Simulation summary

BiYO4 [P2/c, monoclinic], vacant Bi site, chemical potential limit: equilibrium with host decomposition phases
functional: r2SCAN with HSE06 band edges
defect formation energy at the valence band maximum (q = -5): 15.21 eV

Sc3YSe6 [P2_1/m, monoclinic], Pr atom occupying an Y lattice site, growth conditions giving the lowest defect formation energy
functional: r2SCAN with HSE06 band edges
defect formation energy at the valence band maximum (q = 0): 0.01 eV

Bi2Se2S [Pnma, orthorhombic], S-on-Se antisite defect, 4c site at fractional coordinates (0.22, 0.25, 0.3), growth optimized for forming this defect
functional: r2SCAN+rVV10 with HSE06 band edges
remark: further charges may be stable
defect formation energy at the valence band maximum (q = +2): -0.46 eV
defect formation energy at the valence band maximum (q = 0): 0.03 eV

zinc-blende gallium monoarsenide, H atom occupying an As lattice site, growth conditions giving the lowest defect formation energy
functional: r2SCAN with HSE06 band edges
defect formation energy at the valence band maximum (q = -4): 8.51 eV

Ga2CaAs2 [R-3m, rhombohedral], S atom occupying an As lattice site, growth conditions giving the lowest defect formation energy
functional: r2SCAN with HSE06 band edges
defect formation energy at the valence band maximum (q = +1): 1.96 eV
defect formation energy at the valence band maximum (q = 0): 2.34 eV
defect formation energy at the valence band maximum (q = -1): 2.73 eV

BaYCuSe3 [Cmcm], N on Se's site, site 4c at 0 0.93 0.25, in the growth that favours it most
functional: r2SCAN+rVV10 with HSE06 band edges
remark: further charges may be stable
defect formation energy at the valence band maximum (q = 0): 2.87 eV
defect formation energy at the valence band maximum (q = -1): 3.27 eV

LiMg4Os2H13 [P63/mmc], Sc on Mg's site, site 4f at 1/3 2/3 0.55, in equilibrium with the phases into which the crystal would decompose
functional: r2SCAN with HSE06 band edges
remark: further charges may be stable
defect formation energy at the valence band maximum (q = +1): -2.65 eV
defect formation energy at the valence band maximum (q = -1): 5.61 eV

delafossite CuYO2 [R-3m, rhombohedral], Mg atom occupying a Cu lattice site, growth conditions giving the lowest defect formation energy
functional: r2SCAN with HSE06 band edges
defect formation energy at the valence band maximum (q = +1): 0.92 eV
defect formation energy at the valence band maximum (q = 0): 3.48 eV
defect formation energy at the valence band maximum (q = -1): 6.28 eV
defect formation energy at the valence band maximum (q = -2): 9.87 eV
defect formation energy at the valence band maximum (q = -3): 13.48 eV

ditin(II) oxide sulfate (Sn2O(SO4)) [P-42_1c, tetragonal], La atom occupying a Sn lattice site, Wyckoff 8e, fractional coordinates (0.01, 0.16, 0.13), defect formation energy minimized over allowed chemical potentials
functional: r2SCAN with HSE06 band edges
remark: further charges may be stable
defect formation energy at the valence band maximum (q = +1): -0.49 eV

Ga8SbAs7 [F-43m, cubic], vacant Ga site, Wyckoff 16e, fractional coordinates (0.13, 0.13, 0.13), defect formation energy minimized over allowed chemical potentials
functional: r2SCAN with HSE06 band edges
defect formation energy at the valence band maximum (q = +1): 2.03 eV
defect formation energy at the valence band maximum (q = -2): 3.30 eV
defect formation energy at the valence band maximum (q = -3): 4.23 eV

Zr3O3N2 [Cmcm, orthorhombic], C atom occupying an O lattice site, 4c site at fractional coordinates (0, 0.75, 0.25), growth optimized for forming this defect
functional: r2SCAN with HSE06 band edges
remark: further charges may be stable
defect formation energy at the valence band maximum (q = +4): -3.59 eV
defect formation energy at the valence band maximum (q = +3): -1.41 eV
defect formation energy at the valence band maximum (q = +1): 2.02 eV
defect formation energy at the valence band maximum (q = 0): 4.46 eV
defect formation energy at the valence band maximum (q = -1): 5.99 eV

K6Na3GaSb4 [P63/mmc], Na on K's site, in the growth that favours it most
functional: r2SCAN+rVV10 with HSE06 band edges
remark: further charges may be stable
defect formation energy at the valence band maximum (q = +1): 0.03 eV
defect formation energy at the valence band maximum (q = 0): 0.17 eV
defect formation energy at the valence band maximum (q = -1): 1.65 eV

W3Se4S2 [P-6m2, hexagonal], S-on-W antisite defect, 2h site at (1/3, 2/3, 0.32), under growth conditions most favorable to the defect
functional: r2SCAN+rVV10 with HSE06 band edges
remark: further charges may be stable; The perfect crystal gains by a distortion that a defect or a carrier set off in another calculation, so it is probably unstable at 0 K, and these numbers are for the undistorted form
defect formation energy at the valence band maximum (q = +1): 3.50 eV
defect formation energy at the valence band maximum (q = 0): 3.70 eV
defect formation energy at the valence band maximum (q = -1): 4.70 eV
defect formation energy at the valence band maximum (q = -2): 5.91 eV

AgYTe2 [P-42_1m, tetragonal], Ag self-interstitial, growth conditions giving the lowest defect formation energy
functional: r2SCAN+rVV10 with HSE06 band edges
defect formation energy at the valence band maximum (q = +1): 0.07 eV
defect formation energy at the valence band maximum (q = 0): 1.49 eV
defect formation energy at the valence band maximum (q = -1): 3.50 eV

Mg3Ba2F10 [C2/m, monoclinic], Li atom occupying a Mg lattice site, 4i site at (0.32, 0, 0.98), under the growth conditions most favorable for the defect
functional: r2SCAN with HSE06 band edges
remark: further charges may be stable
defect formation energy at the valence band maximum (q = 0): 0.43 eV
defect formation energy at the valence band maximum (q = -1): 3.19 eV

ScSiSe3 [R-3, rhombohedral], vacant Sc site, growth conditions giving the lowest defect formation energy
functional: r2SCAN+rVV10 with HSE06 band edges
defect formation energy at the valence band maximum (q = -2): 5.73 eV
defect formation energy at the valence band maximum (q = -3): 6.86 eV